{"compound": "Ir(111) on NiSi(011) (MnP structure)", "method": "r²SCAN+rVV10", "remark": "this method failed its lab check", "work of separation [J/m²]": 4.24, "work of adhesion (at most twice the metal's surface energy) [J/m²]": 4.24, "contact angle [degrees]": 63}
{"compound": "Sn0.121Zr0.879Se2", "space_group": "#164", "system": "statistically disordered mixed crystal", "method": "r²SCAN+rVV10", "mixing energy [meV/atom]": 20.3, "interaction parameter [eV per shared site]": 0.571, "density [g/cm³]": 5.42, "volume above Vegard's law [%]": 0.4}
{"compound": "MnUF6·3H2O", "space_group": "#15", "method": "r²SCAN+U", "energy above hull [meV/atom]": 0.0, "density [g/cm³]": 4.43, "experiment": "density 4.398 g/cm³ (monoclinic, X-ray density from lattice constants, X-ray diffraction)"}
{"compound": "ordered Hf0.5Ti0.5O2", "space_group": "#13", "method": "r2SCAN", "density [g/cm³]": 7.26, "energy above competing phases [meV/atom]": 19, "cohesive energy [eV/atom]": 7.28, "experiment": "Hf0.5Ti0.5O2 (Pbcn): density 7.21 g/cm³"}
{"compound": "Y5Ga2Bi2", "space_group": "#64", "method": "r²SCAN+rVV10", "quadrupole coupling size (Bi) [MHz]": 54.5, "highest NQR line (Bi) [MHz]": 8.89}
{"compound": "Hf2Se3S", "space_group": "Pmn21", "system": "at 300 K", "method": "r²SCAN+rVV10", "frequency below which heat is carried in 100 nm grains (50%) [cm-1]": 54, "frequency below which heat is carried in 100 nm grains (90%) [cm-1]": 107}
{"compound": "Ta2W3Ti2", "space_group": "#166", "method": "HSE06", "formation energy [eV per atom]": 0.05}
{"compound": "Sc4In2AlN7", "space_group": "#160", "method": "HISS", "calculated smallest direct gap [eV]": 3.555}